* K2(ClO2)(ClO4) (P21/m): r²SCAN unit cell volume 340.4 Å³, number of formula units Z 2
* RhPdZnIn (Cmm2, no. 35): HSEsol cell volume (8 atoms) 118.8 Å³
* Cs11BaYZr5As12 (P1, no. 1): r²SCAN unit cell volume 1208 Å³, number of atoms in the cell 30
* TlCu4Ga3Cl16 (Cc): r²SCAN unit-cell volume 2484 Å³, number of formula units Z 4